Computed values

Calculations on Ca migration by the interstitial mechanism in In2O3 (bixbyite, charge +2) with RPA+ on r²SCAN's orbitals (remark: this method missed its lab check) yield an Em (3D) of 1.48 eV.
Calculations on rhombohedral Yb-Zn compound Yb2Zn17 in R-3m, rhombohedral with r2SCAN yield a calculated band gap with SOC of 0.00 eV.
With HSE06, we obtain for the (010) surface of orthorhombic potassium strontium ruthenium oxide KSr2RuO5 in Immm, orthorhombic (9.1 Å slab) (remark: not the ground state) an electron work function of 5.18 eV.
With r²SCAN+rVV10 shifted to the HSE06 gap, we obtain for monoclinic potassium lithium terbium chloride K2LiTbCl6 in P2_1/c, monoclinic a long-wavelength index of refraction of 1.68, a high-frequency relative permittivity of 2.84, a refractive index at 589 nm of 1.71, a long-wavelength birefringence of 0.003, a Δn at 589 nm of 0.004 and an Abbe number of 44.
Calculations on orthorhombic Tm-Cd compound TmCd3 in Cmcm, orthorhombic with r2SCAN yield a ħω_p (intraband, unscreened) of 4.95 eV, a lowest principal unscreened plasma frequency of 4.15 eV, a ħω of the lowest plasmon of 10.60 eV, a localized surface plasmon resonance quality factor −ε1/ε2 at 633 nm of 0.50, a fraction of incident sunlight absorbed by an opaque specimen of 35 % and a daylight transmittance of a 10 nm film of 27 %.
Calculations on FeGe4S2Te3 in Cm with SevenNet-l3i5 (machine-learned potential) yield a formation enthalpy of -0.05 eV per atom.
Calculations on Sn5TeSe5 in C2/m with r²SCAN+rVV10 yield a ħω_p (intraband, unscreened) of 3.00 eV, a lowest principal unscreened plasma frequency of 2.33 eV, a ħω of the lowest plasmon of 15.79 eV, a fraction of incident sunlight absorbed by an opaque specimen of 49 %, a daylight transmittance of a 10 nm film of 14 % and a width of the photon-energy range with hyperbolic dispersion of 0.00 eV.
Calculations on In5AlP5As in P3m1 (on the lattice of Ga5AlP5As) with r2SCAN yield a mean nearest-neighbour (NN) spacing of 2.357 Å and an avg. NN distance at the In site (4 neighbors) of 2.399 Å.